r2SCAN+D3(BJ)-ATM gives Y$_3$PtZn$_2$ (space group P4/mmm) a cell volume (Z = 1) of 130.6 Å³.

r2SCAN+SOC gives AuIn2 (space group Fm-3m) a cell volume (12 atoms) of 281.2 Å³.